compound, symmetry, theory, remark, result
amorphous Sb17Se83, -, a learned potential, the network and its density may be an artifact of the potential, mass density 4.635 g/cm^3; atom density 32.367 atoms/nm³
silver protactinium oxide (AgPaO₃), #62, DFT-r2SCAN, -, ρ 8.74 g/cm^3; formation energy with respect to competing phases 21 meV/atom; cohesive energy (E_coh) 6.27 eV per atom